{"formula": "CoRhAl2", "sg": "P4/mmm", "xc": "DFT-PBEsol", "unit cell volume [Å³]": 49.13, "number of atoms in the cell": 4}
{"formula": "MgGa2SiN4", "sg": "I-42m", "xc": "DFT-r2SCAN", "unit cell volume [Å³]": 175.5, "number of formula units Z": 2}